Computed values

Q: What does DFT (PBEsol) give for InAl2PSb2 [Cm]?
A: The unit cell volume (12 atoms) is 334.1 Å³ and the volume per atom is 27.84 Å³.

Q: What does r2SCAN+rVV10 give for GeOsSe [Pmn2₁]?
A: The unit cell volume (Z = 2) is 103.9 Å³.

Q: What does DFT (PBEsol) give for YLuS2Te [C2] (remark: doubtful: it relaxed to a cell whose proportions differ from the given one's by over 8%)?
A: The unit cell volume (Z = 2) is 281.9 Å³.

Q: What does DFT (r2SCAN) give for InLuSe₂ [R3m]?
A: The unit cell volume (hexagonal axes) is 331.7 Å³ and the number of atoms in the cell is 12.

Task: estimate the DFT (PBEsol) result for Zn₄SeTe₂S [P1].
Answer: unit cell volume 194.0 Å³ and number of formula units Z 1

Task: estimate the GAM result for AgSbS₂ [P4mm].
Answer: unit cell volume 98.43 Å³, number of atoms in the cell 4 and volume per atom 24.61 Å³

Q: What does optB86b-vdW give for C15 ScIr2 [Fd-3m]?
A: The unit cell volume (24 atoms) is 399.1 Å³.

Task: estimate the DFT (PBEsol) result for hexagonal close-packed Ni.
Answer: unit cell volume 20.84 Å³, number of atoms in the cell 2 and volume per atom 10.42 Å³

Task: estimate the r2SCAN+D3(BJ)-ATM result for Sn₃Si₅GeC₃ [Cm].
Answer: unit cell volume 434.4 Å³, number of atoms in the cell 24 and volume per atom 18.10 Å³

Q: What does hybrid DFT (HSE06) give for Au₅La [F4̄3m]?
A: The unit cell volume is 489.4 Å³ and the number of formula units Z is 4.

Task: estimate the DFT (PBE) result for TlCsIF₂ [Imm2].
Answer: unit cell volume 670.6 Å³ and number of formula units Z 4

Task: estimate the DFT (r2SCAN) result for ReCrB [Cmc2₁].
Answer: unit cell volume (Z = 8) 250.1 Å³